Computed values

According to SCAN+rVV10, hexagonal RbSrSb (P6₃/mmc) has an electron effective mass of 0.39 m_e.
At the r2SCAN+rVV10 level, monoclinic C₂H₁₂B₂N₂ (P2₁/c) shows an electron effective mass of 1.60 m_e.
At the r2SCAN level, triclinic La₄Ti₃O₁₂ (P1̄) shows an electron effective mass of 1.10 m_e.
At the r2SCAN+U level, monoclinic TiVO₄ (P2₁/c) shows an electron effective mass of 4.00 m_e.
At the r2SCAN+rVV10 level, H (P63/mmc) shows an electron effective mass of 0.79 m_e.
According to LDA, rhombohedral CS₁₄ (R3̄m) has an electron effective mass of 0.44 m_e.
According to r2SCAN, tetragonal Ca₄BiTe₂Br (I4/mmm) (remark: doubtful) has an electron effective mass of 0.38 m_e.
According to TM, monoclinic ordered Ta₁.₅Nb₀.₅O₅ (Cm) (pressurized to 4 GPa) (remark: doubtful) has an electron effective mass of 0.64 m_e.
According to rVV10, triclinic C₇H₃ClN₂O₂ (P1̄) (remark: doubtful) has an electron effective mass of 7.43 m_e.
At the TASK level, CsTlSnF6 (P312) (remark: doubtful) shows an electron effective mass of 3.32 m_e.
According to r2SCAN+rVV10, triclinic C₂₂H₂₄O₄S₂ (P1̄) has an electron effective mass of 2.10 m_e.
At the WC level, tetragonal Sr₂Lu₂O₅ (P4/mmm) shows an electron effective mass of 0.36 m_e.
At the r2SCAN level, monoclinic SrPd₄P₆ (C2/c) shows an electron effective mass of 0.26 m_e.
At the r2SCAN+rVV10 level, triclinic Cs₂PSe₅ (P1̄) shows an electron effective mass of 1.30 m_e.
According to r2SCAN+rVV10, rhombohedral K₃Ac₃PaS₈ (R3̄m) has an electron effective mass of 1.80 m_e.
According to r2SCAN, trigonal LiCdScF₆ (P3̄1c) has an electron effective mass of 0.73 m_e.
According to r2SCAN, SrHOF (P63mc) (+3% shear strain between [1-100] and [11-20]) has an electron effective mass of 0.50 m_e.
At the r2SCAN+rVV10 level, trigonal CsTbCdCl₆ (P312) shows an electron effective mass of 0.85 m_e.
At the r2SCAN level, monoclinic CsSc(HPO₄)₂ (P2₁/c) shows an electron effective mass of 27.00 m_e.
At the r2SCAN level, orthorhombic CsCuHgF₆ (Imma) shows an electron effective mass of 3.10 m_e.
According to r2SCAN, monoclinic ordered Ba₀.₃₇₅Sr₀.₆₂₅Ge₂ (Pm) has an electron effective mass of 0.28 m_e.
At the r2SCAN+rVV10 level, C7H5ClO3 (P21/c) shows an electron effective mass of 5.90 m_e.
According to r2SCAN, trigonal Cs₂FeCuH₆ (P3̄m1) has an electron effective mass of 2.70 m_e.
At the r2SCAN+rVV10 level, C2H4Ba2F2O6S2 (P21/c) shows an electron effective mass of 1.10 m_e.
At the mBJ level, monoclinic Mg₂CdC₃N₆ (C2/m) shows an electron effective mass of 1.11 m_e.
At the r2SCAN level, cubic Cs₃SO₄H (P4̄3m) (+2% [111] uniaxial strain) shows an electron effective mass of 0.53 m_e.
At the r2SCAN level, La2GeRuO8 (C2) shows an electron effective mass of 3.60 m_e.
According to r2SCAN, monoclinic MgSeO₃·2H₂O (P2₁/c) has an electron effective mass of 2.20 m_e.
At the r2SCAN+rVV10 level, RbCeTiS4 (P21/m) shows an electron effective mass of 28.00 m_e.
According to HSE06+D3(BJ), C7H5Br2NO2 (P-1) (-3% uniaxial strain along [001]) (remark: doubtful) has an electron effective mass of 5.54 m_e.
According to r2SCAN+U+rVV10, triclinic K₂TlWBr₈ (P1̄) has an electron effective mass of 3.60 m_e.
At the TASK level, triclinic Mg₂PbGePAs₃ (P1) (remark: doubtful) shows an electron effective mass of 0.41 m_e.